First-principles data

| Formula | Space group | Theory | Conventional cell volume (Z = 4) [Å³] |
|---|---|---|---|
| In3SbP2 | #9 | GGA-PBE | 706.4 |
| CaIrIn2 intermetallic | #63 | PET-MAD-S 1.6 (machine-learned potential) | 357.9 |